Q: What does DFT-PBEsol give for HfMo2N3 in P63/mmc?
A: The unit cell volume is 124.2 Å³, the number of formula units Z is 2 and the volume per atom is 10.35 Å³.

Task: estimate the DFT-r2SCAN result for Ag4BC3 in P-6m2.
Answer: unit cell volume 110.4 Å³ and number of atoms in the cell 8